First-principles data

When AlGa₅As₆ (P3m1) is calculated with GFN1-xTB (tight binding), the unit cell volume is 283.9 Å³ and the number of atoms in the cell is 12.
When PbHgCs₂S₄ (C2) is calculated with LDA, the volume of the conventional unit cell is 488.4 Å³ and the number of atoms in the cell is 16.
We ran r2SCAN on IrY (P6₃/mmc) and found that its unit-cell volume (Z = 2) is 90.40 Å³.
When In₃Rh₂ (Immm) is calculated with r2SCAN, the unit cell volume is 187.4 Å³ and the number of formula units Z is 2.
We ran r²SCAN+rVV10 on Sb3NF6 (R3) and found that its volume of the unit cell (hexagonal axes, Z = 3) is 552.9 Å³.
We ran r2SCAN on AgScTe₂ (P4̄2₁m) and found that its volume of the unit cell (8 atoms) is 215.3 Å³ and its volume per atom is 26.91 Å³.
When Ru2Cu (P-3m1) is calculated with PET-OMat-S (machine-learned potential), the unit cell volume (3 atoms) is 40.34 Å³ and the volume per atom is 13.45 Å³.
When Zr₄Hf₄RbCsN₁₀ (P2/m) is calculated with r²SCAN+rVV10, the unit-cell volume is 272.4 Å³ and the number of atoms in the cell is 20.